Simulation summary

With r2SCAN+rVV10, we obtain for CuIn3Sb2Te2 [No. 115] a rms displacement along one axis at 298 K (Cu) of 0.138 Å, a rms displacement along one axis at 298 K (In) of 0.126 Å, a rms displacement along one axis at 298 K (Sb) of 0.118 Å and a rms displacement along one axis at 298 K (Te) of 0.110 Å.